Simulation summary

Co3Cu5 [P2/m] / revTPSS (remark: another spin order may be lower) / total magnetic moment per formula unit 5.06 μB
Cd2MnSe3 [Cc] / r2SCAN+rVV10 / net moment per formula unit 0.00 μB
Sc15W16MoN48 [P1] / r2SCANh (remark: the magnetic order is undecided) / total magnetization 3.00 μB per formula unit
TiGeO4 [I-4] / r2SCAN / net magnetic moment per f.u. 0.00 μB
Ba6Bi3O2 [I4/mmm] / r2SCAN+rVV10 / net magnetic moment 0.00 μB/formula unit
Y5GaTe4 [I4/m] / r2SCAN+rVV10 / total spin moment 0.00 μB per formula unit
HfMnCu4 [F-43m] / r2SCAN / magnetic moment per formula unit 4.01 μB
CaMgHf2N4 [P2/c] / r2SCAN / net magnetic moment 0.00 μB per formula unit
Fe2Co2AlB4 [Immm] / r2SCAN / total spin moment per formula unit 0.00 μB
K2VF6 [C2/m] / r2SCAN+U / net moment per formula unit 1.00 μB
TiO(SeO3) [C2/m] / r2SCAN+D4 / total spin moment per formula unit 0.00 μB
millerite (NiS) [R3m] / optB88-vdW / magnetic moment 0.00 μB per formula unit
Co5Ni4 [I4/mmm] / PBEsol / total magnetic moment 10.59 μB/formula unit
Cr2N [P-31m] / optB86b-vdW / total magnetic moment 0.00 μB per formula unit
MnFeCoSn [Pmmm] / PBEsol (remark: another spin order may be lower) / total spin moment 5.93 μB/formula unit
Rb2RuI6 [Fm-3m] / LDA (remark: doubtful: the smearing may have much effect on the result; another spin order may be lower) / total magnetic moment 2.01 μB/formula unit
MnPdGa2 [P4/mmm] / MS2 (remark: not the ground state) / net moment 2.28 μB/formula unit
ReCo3 [P6_3/mmc] / PBEsol / magnetic moment 0.47 μB per formula unit
CrHPO3·2H2O [P2_12_12_1] / r2SCAN+U / total spin moment per formula unit 0.00 μB
TiSBr [F-43m] / r2SCAN+rVV10 / total spin moment 0.00 μB per formula unit
CsBi [P2_1/c] / r2SCAN+rVV10 / net magnetic moment per f.u. 0.00 μB
Co3Ga [P63/mmc] / r2SCAN / net magnetic moment 5.01 μB/formula unit
Mo3ReS8 [P-6m2] / LDA / total spin moment 0.00 μB/formula unit
Co2ZnAl [Fm-3m] / PBEsol / magnetic moment per formula unit 0.00 μB
GdAg3Si2 [P6/mmm] / LDA (remark: another spin order may be lower) / magnetic moment per formula unit 7.18 μB
RbCeCoF6 [Imma] / r2SCAN+U / net magnetic moment 0.00 μB/formula unit
YMgHf2N4 [Imma] / r2SCAN / net moment 0.00 μB/formula unit
Ti3Ag4 [I4/mmm] / r2SCAN (remark: other calculations of this phase find no net moment) / total spin moment per formula unit 0.82 μB
TlYAgTe4 [P4/nmm] / r2SCAN+rVV10 / net moment per formula unit 0.00 μB
CrFe4B2Si [I4/mcm] / r2SCAN / net moment per formula unit 8.77 μB
Co2Ni4Rh3 [P-1] / r2SCAN / total spin moment per formula unit 10.06 μB
Pt2GaB2 [P-1] / r2SCAN / net magnetic moment per f.u. 0.00 μB